triclinic Zn16Si8O31S (space group P1); an optimally tuned hybrid (PBE-based); tuned share of exact exchange at short range: 35.9 %; spread of the Wannier function that it's tuned on: 1.78 Å²
rhombohedral calcium zirconium nitride (CaZrN2) (space group R-3m); HSE06 hybrid DFT; computed band gap: 1.4 eV
trigonal In6N4PAs (space group P3m1); GGA-PBEsol; bulk modulus: 95 GPa
amorphous Si-P-Al-O (cation ratio Si:P:Al = 59:25:16); r2SCAN+rVV10 (remark: a learned potential made the glass); harmonic heat capacity (100 K): 0.264 J/(g K); harmonic heat capacity (150 K): 0.413 J/(g K); harmonic heat capacity (200 K): 0.539 J/(g K); harmonic heat capacity (250 K): 0.646 J/(g K); harmonic heat capacity (300 K): 0.735 J/(g K); harmonic heat capacity (400 K): 0.872 J/(g K)
Sr2Zn4GaAl3 (space group P-4m2); r2SCAN meta-GGA; resistivity times mean free path along worst axis: 15.8 ×10⁻¹⁶ Ω m²
rhombohedral calcium indium arsenide (CaIn2As2) (space group R-3m); r2SCAN + SOC (remark: The undoped crystal's own electrons and holes change the coefficient by 10 μV/K or more up to 10¹⁸ per cm³ at 600 K and up to 10¹⁹ at 900 K, and the second set's often at heavier doping and lower temperature too. Those values hang on the gap, and on giving electrons and holes the same relaxation time. r2SCAN usually makes a gap too narrow. HSE06 gives these bands a gap of 0.44 eV); undoped conductivity over relaxation time (a, 300 K): 0.0012 ×10¹⁸ per Ω m s; undoped conductivity over relaxation time (a, 600 K): 0.064 ×10¹⁸ per Ω m s; undoped conductivity over relaxation time (a, 900 K): 0.35 ×10¹⁸ per Ω m s; undoped conductivity over relaxation time (c, 900 K): 1.2 ×10¹⁸ per Ω m s
amorphous germanium-arsenic-selenium (6 at.% Ge, 19 at.% As and 75 at.% Se); r2SCAN+rVV10 (remark: a learned potential made the glass); harmonic heat capacity (500 K): 0.314 J/(g K); harmonic heat capacity (600 K): 0.316 J/(g K)
amorphous Al2O3, Ga incorporated on the Al site, ⟨…⟩ over sites; r2SCAN meta-GGA (remark: the same calculation in HSE06 failed its lab check; a learned potential made the glass); transition level above valence band (+1/0): -0.17 eV; transition level above valence band (0/-1): 4.66 eV; transition level above valence band (-1/-2): 3.35 eV; transition level above valence band (0/-2): 4.01 eV
tetragonal ThSiTe (space group I4/mmm); the RPA on formation and cohesion (on r2SCAN's orbitals); formation energy by the RPA: -0.93 eV per atom
P63/mmc Tl(0001) on P63/mcm Ti5Si3(0001), fit 3; r2SCAN+rVV10; work of separation: 1.90 J/m²; shortest distance across: 2.86 Å; contact potential: 0.645 eV
SrCuScSe3 (space group Cmcm); r2SCAN meta-GGA; elastic constant (C11): 127 GPa; elastic constant (C12): 36.5 GPa; elastic constant (C13): 25.9 GPa; elastic constant (C22): 88.8 GPa; elastic constant (C23): 31.2 GPa; elastic constant (C33): 110 GPa
LiSn2BiSe4 (space group P2/m), neutral Li-on-Bi antisite, 32-atom cell; r2SCAN meta-GGA; mean outward shift of the defect site's first shell of neighbours: -0.036 Å; largest shift of a host atom: 0.174 Å
Ag2CdGeTe2Se2 (space group C2), Li on Cd's site, in the growth that favours it most; r2SCAN+rVV10 with HSE06 band edges; formation energy with Fermi level at valence band top (charge 0): 0.78 eV; formation energy with Fermi level at valence band top (charge -1): 0.84 eV
rhombohedral Ti3ON (space group R-3), spin-orbit: if heavy; r2SCAN with the coupling to phonons; Sommerfeld coefficient γ in r2SCAN, with any correction for spin-orbit coupling: 11.47 mJ/(mol K²)
Li3Au13 (space group Im-3m), (111) surface; r2SCAN meta-GGA; work function: 4.8 eV
tetragonal Mo-Pd-Pt compound MoPd2Pt (space group I4/mmm); r2SCAN meta-GGA; reflectance (450 nm): 71 %; reflectance (550 nm): 66 %; reflectance (633 nm): 67 %; reflectance (650 nm): 66 %
cubic Mo-Pb compound Mo3Pb (space group Pm-3n); PET-OMat-S (machine-learned potential); bulk modulus: 189 GPa
orthorhombic titanium tin oxide (Ti7Sn3O20) (space group Cmmm), CB electrons; HSE06 + SOC; highest power factor over relaxation time (300 K): 5.3 ×10¹⁰ W/(m K² s); highest power factor over relaxation time (600 K): 12 ×10¹⁰ W/(m K² s); highest power factor over relaxation time (900 K): 18 ×10¹⁰ W/(m K² s)
Ba2Al7Sn (space group P-4m2); PET-OMat-S (machine-learned potential); shear modulus (Hill average): 26.39 GPa; Young's modulus (Hill average): 67.04 GPa; elastic constant C11: 69.99 GPa; elastic constant C12: 36.09 GPa; elastic constant C13: 36.26 GPa; elastic constant C33: 81.31 GPa
orthorhombic barium tin fluoride (BaSnF4) (space group Cmcm); r2SCAN + SOC; valence spin splitting: 0.00 meV; valence spin splitting coefficient α: 0.00 eV Å; conduction spin splitting: 0.00 meV; conduction spin splitting coefficient α: 0.00 eV Å
SrMgInGe2 (space group I-4m2); r2SCAN meta-GGA; plasma frequency: 4.53 eV; rms Fermi velocity: 7.96 ×10⁵ m/s; resistivity times mean free path: 20.5 ×10⁻¹⁶ Ω m²; lowest plasma frequency: 3.05 eV; highest plasma frequency: 6.56 eV; resistivity times mean free path along best axis: 10.2 ×10⁻¹⁶ Ω m²
orthorhombic rhodium platinum boride (RhPt2B) (space group Pmmn), (100) slab, 6.9 Å thick film; SG4; density of states within about 0.2 eV of the Fermi level: 0.834 states/eV per atom
tetragonal barium scandium silicide (BaScSi) (space group P4/nmm); r2SCAN meta-GGA; unscreened plasma energy of free electrons: 2.06 eV; lowest plasmon: 10.58 eV; sunlight absorbed by an opaque piece: 60 %; daylight through a 10 nm film: 30 %; width of hyperbolic range: 0.00 eV; mean interband ε2 from 800 to 2500 nm: 12
orthorhombic Fe-Pt-Al compound Fe5Pt6Al (space group Cmmm); r2SCAN meta-GGA; states at the Fermi level per eV per atom of its element (Fe 3d): 0.78; states at the Fermi level per eV per atom of its element (Pt 5d): 0.21; states at the Fermi level per eV per atom of its element (Al 3p): 0.20